Task: estimate the PBE result for SnPt2Ca5 in I4/mcm.
Answer: total spin moment per formula unit 0.00 μB

Task: estimate the r2SCAN+U result for VInF3 in C2/m.
Answer: total spin moment per formula unit 0.00 μB

Q: What does r2SCAN+rVV10 give for SnSeS in Pnma?
A: The total spin moment per formula unit is 0.00 μB.

Task: estimate the r2SCAN+rVV10 result for Zn3Cu8 in C2/m.
Answer: total spin moment per formula unit 0.00 μB

Task: estimate the PBEsol result for NiCo in Pm-3m.
Answer: total spin moment per formula unit 2.26 μB

Task: estimate the r2SCAN result for Bi3Fe2AlO9 in Cmmm (remark: another spin order may be lower).
Answer: total spin moment per formula unit 8.18 μB

Task: estimate the SCAN result for TiGa2 in P6/mmm.
Answer: total spin moment per formula unit 0.49 μB

Q: What does r2SCAN give for ZrCo4Ga3 in P4/mmm?
A: The total spin moment per formula unit is 0.00 μB.

Q: What does r2SCAN give for hexagonal DyH3O3 in P6_3/m (remark: other calculations of this phase find no net moment)?
A: The total spin moment per formula unit is 5.00 μB.

Q: What does r2SCAN give for MgTiTaCuAl4 in Pmm2?
A: The total spin moment per formula unit is 0.00 μB.

Task: estimate the r2SCAN+rVV10 result for Ca5O6H2 in P-3m1.
Answer: total spin moment per formula unit 0.00 μB

Q: What does SOGGA11 give for Cr7Pt in I4/mmm (remark: doubtful; another spin order may be lower)?
A: The total spin moment per formula unit is 3.44 μB.

Task: estimate the LDA (VWN) result for Ni3PtCo2 in R-3m.
Answer: total spin moment per formula unit 5.55 μB

Q: What does r2SCAN give for Ta2MoB6 in P6/mmm?
A: The total spin moment per formula unit is 0.00 μB.

Q: What does optB86b-vdW give for SnAuAs in Cc?
A: The total spin moment per formula unit is 0.00 μB.

Q: What does r2SCAN give for Ag4MgSc3 in P4/mmm?
A: The total spin moment per formula unit is 0.00 μB.